Simulation summary

r²SCAN and HSE06 gives Gd2B4O9 in P-1 a highest infrared-active longitudinal optical mode frequency of 1430 cm-1.
hybrid DFT (HSE06) gives L12 ZrPt3 (under biaxial strain of +0.75% in the (001) plane) a lowest Γ-point phonon frequency excluding acoustic modes (imaginary reported as negative) of 110.4 cm-1.